- palladium tetrafluoride (space group P212121, no. 19): r2SCAN with spin–orbit coupling r2SCAN Eg w/ SOC 1.05 eV
- cesium hexafluorohafnate (space group P-3m1, no. 164): r2SCAN with spin–orbit coupling r2SCAN Eg w/ SOC 8.21 eV
- BaCl8Sr3 (space group Pm-3m, no. 221): r2SCAN with spin–orbit coupling r2SCAN Eg w/ SOC 5.81 eV
- Br9Cs2RbSb2 (space group P-3m1, no. 164): r2SCAN with spin–orbit coupling r2SCAN Eg w/ SOC 1.92 eV
- AsCe2NO (space group P3m1, no. 156): r2SCAN with spin–orbit coupling r2SCAN Eg w/ SOC 0.49 eV
- Mg2STe (space group I-42d, no. 122): r2SCAN with spin–orbit coupling r2SCAN Eg w/ SOC 3.05 eV
- BrHg2Sb3 (space group C2/c, no. 15): r2SCAN with spin–orbit coupling r2SCAN Eg w/ SOC 0.98 eV
- AlF6LiMg (space group P321, no. 150): r2SCAN with spin–orbit coupling r2SCAN Eg w/ SOC 8.96 eV
- strontium pyroniobate (space group C2/m, no. 12): r2SCAN with spin–orbit coupling r2SCAN Eg w/ SOC 4.53 eV [measured: Sr2Nb2O7 (layered perovskite, Cmc21): band gap 3.9 eV]
- cesium tin bromide (space group P4/mbm, no. 127): r2SCAN with spin–orbit coupling r2SCAN Eg w/ SOC 0.43 eV
- K3P11 (space group Pbcn, no. 60): r2SCAN with spin–orbit coupling r2SCAN Eg w/ SOC 2.02 eV